Simulation summary

Compound & Space group & Case & Functional & Direction-averaged hole mass from HSE06 [m_0] \\
\hline
CuAu-type InGaAs$_{2}$ & - & - & HSE06 with spin-orbit coupling where it matters, averaged at 300 K, over all directions & 0.32 \\
chalcopyrite silver aluminum sulfide & I$\bar{4}$2d & - & HSE06 with spin-orbit coupling where it matters, averaged at 300 K, over all directions & 1.91 \\
BeCdGe$_{2}$P$_{4}$ & I$\bar{4}$ & - & HSE06 with spin-orbit coupling where it matters, averaged at 300 K, over all directions & 0.43 \\
strontium calcium tin nitride Sr$_{2}$CaSn$_{6}$N$_{6}$ & R$\bar{3}$ & carriers: holes & HSE06 with spin-orbit coupling where it matters, averaged at 300 K, over all directions & 0.57 \\
CdSbP & C2 & - & HSE06 with spin-orbit coupling where it matters, averaged at 300 K, over all directions & 0.20 \\